First-principles data

compound  symmetry  functional  remark  result
CsNaLiSb  #160  DFT (r2SCAN)  doubtful  direction-averaged hole mass m<sub>h</sub> (harmonic mean) 0.557 m0
NaMnBO<sub>3</sub>  #15  r²SCAN+U  -  principal EFG component V<sub>zz</sub> at the Na site 1.11 ×10²¹ V/m²; asymmetry parameter η of the Na EFG tensor 0.19; Na quadrupolar coupling constant C<sub>Q</sub> (absolute value) 2.78 MHz; highest ν<sub>NQR</sub>(Na) 1.40 MHz; principal EFG component V<sub>zz</sub> at the Mn site -2.22 ×10²¹ V/m²; asymmetry parameter η of the Mn EFG tensor 0.81